{"compound": "MnV2S4", "space_group": "No. 12", "method": "r2SCAN", "effective DOS Nv (T = 300 K) [cm⁻³]": 2.9e+19, "VB1–VB2 splitting in the spin channel of the VBM [eV]": 0.41, "splitting between the highest spin-up and highest spin-down valence states [eV]": 0.10}